DFT results

Task: estimate the DFT (r2SCAN) result for AgBO2 (I-42d) (remark: signs depend on the cell's orientation).
Answer: second-harmonic coefficient (d14) -1.05 pm/V

Q: What does r²SCAN+U give for Cu₂Sc₂O₅ (P2₁/m)?
A: The magnetic moment is 0.00 μB per atom.

Q: What does DFT (r2SCAN) give for KFeTiSe₃ (P2₁/m)?
A: The magnetic moment is 0.50 μB per atom.

Q: What does DFT (r2SCAN) give for BaMgAu₂Ga (I4̄m2)?
A: The elastic constant (C11) is 70.8 GPa, the elastic constant (C12) is 54.3 GPa, the elastic constant (C13) is 47.1 GPa, the elastic constant (C33) is 66.3 GPa, the elastic constant (C44) is 26.2 GPa and the elastic constant (C66) is 11.1 GPa.